{"formula": "Mn3Fe3Co2Ni2", "sg": "P4mm", "xc": "DFT (PBEsol)", "remark": "doubtful", "unit cell volume [Å³]": 103.9, "number of atoms in the cell": 10, "volume per atom [Å³]": 10.39}
{"formula": "Ti4C2GeSn", "sg": "P-6m2", "xc": "r2SCAN meta-GGA", "unit cell volume [Å³]": 112.7, "number of atoms in the cell": 8}
{"formula": "BaCuAs", "sg": "P63/mmc", "xc": "r2SCAN meta-GGA", "unit cell volume [Å³]": 150.5, "number of formula units Z": 2, "volume per atom [Å³]": 25.08}
{"formula": "SiGe5", "sg": "Imm2", "xc": "HSE06 hybrid DFT", "unit cell volume [Å³]": 269.0, "number of atoms in the cell": 12, "volume per atom [Å³]": 22.42}
{"formula": "Ta5Cu", "sg": "Cmmm", "xc": "HSE06 hybrid DFT", "unit cell volume [Å³]": 206.3, "number of atoms in the cell": 12, "volume per atom [Å³]": 17.19}
{"formula": "LaHBr2", "sg": "R3m", "xc": "vdW-DF-cx", "unit cell volume (hexagonal axes) [Å³]": 302.9, "number of formula units Z": 3}
{"formula": "CdThV2O8", "sg": "I-4m2", "xc": "r2SCAN+rVV10", "unit cell volume (24 atoms) [Å³]": 332.4}
{"formula": "Ti2BiSb", "sg": "P21", "xc": "HSE06 hybrid DFT", "unit cell volume (8 atoms) [Å³]": 161.5, "volume per atom [Å³]": 20.18}
{"formula": "Sc16Pt7Ge8", "sg": "Pm", "xc": "r2SCAN meta-GGA", "unit cell volume [Å³]": 607.6, "number of formula units Z": 1, "volume per atom [Å³]": 19.60}
{"formula": "Sr2NiH5", "sg": "I4mm", "xc": "r2SCAN+rVV10", "unit cell volume (Z = 2) [Å³]": 202.7}
{"formula": "Ba2YTaO6", "sg": "I4/m", "xc": "r2SCAN meta-GGA", "unit cell volume (20 atoms) [Å³]": 301.8}
{"formula": "Bi2GeSe4", "sg": "R-3m", "xc": "r2SCAN+rVV10", "unit cell volume (hexagonal axes) [Å³]": 567.2, "number of formula units Z": 3}